First-principles data

Formula; Space group; Theory; Result
NbOBr2Cl; C2; r2SCAN+rVV10; "G-modulus 12.4 GPa; modulus of elasticity in tension 30.5 GPa; Poisson's ratio (μ) 0.23; ρ 4.05 g cm⁻³; hydrostatic bulk modulus 16.0 GPa; universal anisotropy index (5G_V/GR + KV/KR − 6) 1.9"
HfZrO4; P21; r²SCAN; "G-modulus 112 GPa; modulus of elasticity in tension 287 GPa; Poisson's ratio (μ) 0.28; ρ 8.20 g cm⁻³; hydrostatic bulk modulus 213 GPa; universal anisotropy index (5G_V/GR + KV/KR − 6) 0.19"
lanthanum gold oxide LaAuO; P4/nmm; r²SCAN; "G-modulus 15 GPa; modulus of elasticity in tension 43 GPa"
Ba3Ir(CN)3; P63/m; r²SCAN; "G-modulus 21.7 GPa; modulus of elasticity in tension 57.7 GPa; Poisson's ratio (μ) 0.33; ρ 5.26 g cm⁻³; hydrostatic bulk modulus 55.2 GPa; universal anisotropy index (5G_V/GR + KV/KR − 6) 0.94"
yttrium bismuth antimonide Y3BiSb2; Immm; r2SCAN+rVV10; "G-modulus 39.6 GPa; modulus of elasticity in tension 98.5 GPa; Poisson's ratio (μ) 0.24; ρ 6.62 g cm⁻³; hydrostatic bulk modulus 63.9 GPa; universal anisotropy index (5G_V/GR + KV/KR − 6) 1.1"
Ba8Bi4H2O; I4/mmm; r2SCAN+rVV10; "G-modulus 21.6 GPa; modulus of elasticity in tension 53.5 GPa; Poisson's ratio (μ) 0.24; ρ 6.21 g cm⁻³; hydrostatic bulk modulus 34.3 GPa; universal anisotropy index (5G_V/GR + KV/KR − 6) 0.23"
tungsten sulfoselenide; P-3m1; r2SCAN+D4; "G-modulus 39 GPa; modulus of elasticity in tension 94 GPa"
Li13In3; Fd-3m; r²SCAN; "G-modulus 18.6 GPa; modulus of elasticity in tension 43.9 GPa; Poisson's ratio (μ) 0.18; ρ 2.46 g cm⁻³; hydrostatic bulk modulus 22.8 GPa; universal anisotropy index (5G_V/GR + KV/KR − 6) 1.3"
strontium gadolinium molybdenum oxide Sr2GdMoO6; P21/c; r2SCAN+U; "G-modulus 65.8 GPa; modulus of elasticity in tension 171 GPa; Poisson's ratio (μ) 0.30; ρ 6.14 g cm⁻³; hydrostatic bulk modulus 142 GPa; universal anisotropy index (5G_V/GR + KV/KR − 6) 0.29"
NpAsSe; P21/m; r²SCAN; "G-modulus 48.4 GPa; modulus of elasticity in tension 118 GPa; Poisson's ratio (μ) 0.21; ρ 9.15 g cm⁻³; hydrostatic bulk modulus 67.9 GPa; universal anisotropy index (5G_V/GR + KV/KR − 6) 0.35"
Ti-W-Rh compound Ti2WRh9; R3m; r²SCAN; "G-modulus 140 GPa; modulus of elasticity in tension 359 GPa; Poisson's ratio (μ) 0.28; ρ 11.9 g cm⁻³; hydrostatic bulk modulus 271 GPa; universal anisotropy index (5G_V/GR + KV/KR − 6) 0.15"
Mo-In compound MoIn4; Im-3m; r²SCAN; "G-modulus 52.7 GPa; modulus of elasticity in tension 129 GPa; Poisson's ratio (μ) 0.22; ρ 7.18 g cm⁻³; hydrostatic bulk modulus 77.7 GPa; universal anisotropy index (5G_V/GR + KV/KR − 6) 0.10"
NaNd2RuO6; P21/c; r²SCAN; "G-modulus 61.1 GPa; modulus of elasticity in tension 158 GPa; Poisson's ratio (μ) 0.29; ρ 6.55 g cm⁻³; hydrostatic bulk modulus 125 GPa; universal anisotropy index (5G_V/GR + KV/KR − 6) 0.21"
zinc nickel fluoride ZnNiF4; Cmmm; r2SCAN+U; "G-modulus 40.6 GPa; modulus of elasticity in tension 110 GPa; Poisson's ratio (μ) 0.35; ρ 4.88 g cm⁻³; hydrostatic bulk modulus 120 GPa; universal anisotropy index (5G_V/GR + KV/KR − 6) 2.2"
lanthanum palladium platinum oxide La2PdPtO6; C2/m; r²SCAN; "G-modulus 39.3 GPa; modulus of elasticity in tension 109 GPa; Poisson's ratio (μ) 0.38; ρ 8.27 g cm⁻³; hydrostatic bulk modulus 149 GPa; universal anisotropy index (5G_V/GR + KV/KR − 6) 3.7"
Zr-V-Sn compound Zr8VSn2; Immm; r²SCAN; "G-modulus 44.1 GPa; modulus of elasticity in tension 115 GPa; Poisson's ratio (μ) 0.30; ρ 6.94 g cm⁻³; hydrostatic bulk modulus 96.7 GPa; universal anisotropy index (5G_V/GR + KV/KR − 6) 0.26"
Zr-Rh-Pd compound ZrRh2Pd; P4/mmm; r²SCAN; "G-modulus 103 GPa; modulus of elasticity in tension 266 GPa; Poisson's ratio (μ) 0.29; ρ 10.9 g cm⁻³; hydrostatic bulk modulus 215 GPa; universal anisotropy index (5G_V/GR + KV/KR − 6) 0.41"
Sn3Te2Se; P-3m1; r²SCAN; "G-modulus 31 GPa; modulus of elasticity in tension 76 GPa"
NaMoSbO5; P21/c; r²SCAN; "G-modulus 19.5 GPa; modulus of elasticity in tension 50.6 GPa; Poisson's ratio (μ) 0.30; ρ 4.15 g cm⁻³; hydrostatic bulk modulus 40.6 GPa; universal anisotropy index (5G_V/GR + KV/KR − 6) 0.87"
HfTiMn3Si; P63mc; r²SCAN; "G-modulus 103 GPa; modulus of elasticity in tension 234 GPa"
La2CCl; R-3m; r²SCAN; "G-modulus 34 GPa; modulus of elasticity in tension 88 GPa"
SrIr2GeAs; I4mm; r²SCAN; "G-modulus 41.9 GPa; modulus of elasticity in tension 107 GPa; Poisson's ratio (μ) 0.28; ρ 10.3 g cm⁻³; hydrostatic bulk modulus 63.8 GPa; universal anisotropy index (5G_V/GR + KV/KR − 6) 2.6"
titanium aluminum silicide Ti2AlSi3; Amm2; r2SCAN+rVV10; "G-modulus 110 GPa; modulus of elasticity in tension 260 GPa"
divanadium phosphide; Pnma; r²SCAN; "G-modulus 114 GPa; modulus of elasticity in tension 291 GPa; Poisson's ratio (μ) 0.28; ρ 5.86 g cm⁻³; hydrostatic bulk modulus 219 GPa; universal anisotropy index (5G_V/GR + KV/KR − 6) 0.26"
Hf2CoRhSb2; I-42d; r²SCAN; "G-modulus 79 GPa; modulus of elasticity in tension 203 GPa"
ScAlTeO6; P42nm; r2SCAN+rVV10; "G-modulus 115 GPa; modulus of elasticity in tension 291 GPa"
Y-Ta-Ru compound YTaRu2; P4/mmm; r²SCAN; "G-modulus 77.0 GPa; modulus of elasticity in tension 201 GPa; Poisson's ratio (μ) 0.31; ρ 11.1 g cm⁻³; hydrostatic bulk modulus 174 GPa; universal anisotropy index (5G_V/GR + KV/KR − 6) 0.30"
LaSeS; P4/nmm; r²SCAN; "G-modulus 37.4 GPa; modulus of elasticity in tension 96.9 GPa; Poisson's ratio (μ) 0.29; ρ 5.71 g cm⁻³; hydrostatic bulk modulus 78.1 GPa; universal anisotropy index (5G_V/GR + KV/KR − 6) 0.24"
Se4S; C2; r²SCAN; "G-modulus 7 GPa; modulus of elasticity in tension 18 GPa"
bismuth cobalt oxide Bi2CoO4; P-421c; r2SCAN+U; "G-modulus 23 GPa; modulus of elasticity in tension 61 GPa"
ruthenium aluminum oxide Ru34AlO2; P-3m1; r²SCAN; "G-modulus 199.6 GPa; modulus of elasticity in tension 499 GPa"
Th6Cd23; Fm-3m; r²SCAN; "G-modulus 33 GPa; modulus of elasticity in tension 86 GPa"